Calculated properties

H3NaSSe (C2/m, #12) by r²SCAN+rVV10 → hole effective mass at 17 degrees from the direction perpendicular to the bc plane 4.3 m_e, m_h* (∥ b) 5.0 m_e, m_h* (17° from c) 47 m_e
Al2BaMg6 (P4/mmm, #123) by PET-MAD-S 1.6 (machine-learned potential) → lowest optical phonon frequency at Γ (imaginary shown as negative) 94.25 cm-1
CuKO4P (P2_1, #4) by r2SCAN → energy above the convex hull 13 meV/atom, E_coh 4.78 eV atom⁻¹, volumetric mass density 3.33 g/cm^3
CCr2Ir2 (R-3m, #166) by PBEsol → net magnetization 0.00 μB/atom
AlCaO5Pa (C2/c, #15) by r²SCAN shifted to the HSE06 gap → zero-frequency electronic refractive index 1.82, optical permittivity ε_opt 3.30, RI at 589 nm 1.84, long-wavelength Δn 0.039, birefringence at 589 nm 0.040, Abbe coefficient 46
Ta2Co3Ga (P63/mmc) by r2SCAN → abs(m_spin) on Ta (SOC) 0.35 μ_B, abs(m_spin) on Co (SOC) 1.89 μ_B, net spin magnetisation including spin-orbit coupling 6.35 μB per formula unit
Be2F4Li3O4P (I-4, #82) by r2SCAN → modulus of elasticity in shear 32 GPa, modulus of elasticity 80 GPa
C13H10ClNO (P-1, #2) by r²SCAN+rVV10 → energy above the convex hull 225 meV/atom, E_coh 5.21 eV atom⁻¹, volumetric mass density 1.51 g/cm^3
BaNd2O5Pt (P4/mbm, #127) by r2SCAN → one-dimensional rms displacement of Ba atoms at 0 K 0.040 Å, one-dimensional rms displacement of Nd atoms at 0 K 0.031 Å, one-dimensional rms displacement of Pt atoms at 0 K 0.027 Å, one-dimensional rms displacement of O atoms at 0 K 0.061 Å
Mg2Rh5Si2Zn (P4/mbm, #127) by r2SCAN → Re(ε) at 633 nm -0.95, imaginary dielectric function ε_2(633 nm) 18
BiO3Y (R-3, #148), (0001) surface, 9.8 Å thick film by HSE06 → surface electron affinity χ 3.04 eV
AuNiY3 (C2/m, #12) by r2SCAN → net spin magnetisation including spin-orbit coupling 0.25 μB per formula unit
BeIn2Po4 (I-4, #82) by r²SCAN+rVV10 shifted to the HSE06 gap → theoretical offset of the absorption onset above the band gap 0.09 eV, direct absorption edge (α = 10 μm⁻¹) 1.90 eV, direct absorption coefficient at 589 nm 30 per μm, ideal solar cell efficiency η (thickness L = 0.5 μm, direct absorption) 25.7 %
ScZrFeNi (P4mm) by r2SCAN → scandium electric field gradient (V_zz) -0.14 ×10²¹ V/m², EFG asymmetry (Sc) 0.00, Sc NQCC (absolute value) 0.722 MHz, maximum scandium nuclear quadrupole resonance (NQR) frequency 0.155 MHz, zirconium electric field gradient (V_zz) 2.62 ×10²¹ V/m², EFG asymmetry (Zr) 0.00
AgF9Xe (I4/m, #87) by r²SCAN+rVV10 → average atomic basin volume of silver from Bader analysis 14.0 Å³, average atomic basin volume of xenon from Bader analysis 10.8 Å³, average atomic basin volume of fluorine from Bader analysis 13.7 Å³
beta-cristobalite AlPO4 (F-43m) by DD-RSH-CAM → theoretical band gap 11.09 eV; vs expt.: AlPO4 (phase not stated): optical gap = 8.1 eV